First-principles data

formula, symmetry, case, functional, remark, result
Ac₆GeTe₅, P-3m1, (01-14) surface plane, DFT (r2SCAN), "on (01−14), next to Ac and Ge", barrier to splitting gaseous H2 in r2SCAN 0.34 eV; barrier to splitting adsorbed H2 in r2SCAN 0.47 eV; transition-state energy for splitting H2 in r2SCAN 0.34 eV; energy of H2's fragments side by side in r2SCAN 0.06 eV
La₆GeTe₇, P2₁, (102) surface plane, DFT (r2SCAN), "on (102), with the saddle 0.11 eV below the gas", barrier to splitting gaseous H2 in r2SCAN 0 eV
MgPd₂Zn₂, P-3m1, (01-11) surface plane, DFT (r2SCAN), "on (01−11), next to Pd", barrier to splitting gaseous H2 in r2SCAN 0.46 eV; transition-state energy for splitting H2 in r2SCAN 0.46 eV
CaAu₆Bi₂, P3m1, (0001) surface plane, DFT (r2SCAN), "on the Bi side of (0001), next to Au", barrier to splitting gaseous H2 in r2SCAN 0.763 eV; energy of H2's fragments side by side in r2SCAN 0.57 eV; transition-state energy for splitting H2 in r2SCAN 0.76 eV